Calculated properties

Formula	Space group	Theory	HSE06 conductivity effective mass of electrons [m0]
ordered CuIn0.5Al0.5S2	I-4, #82	a thermal average over PBEsol's bands (fitted to HSE06's)	0.236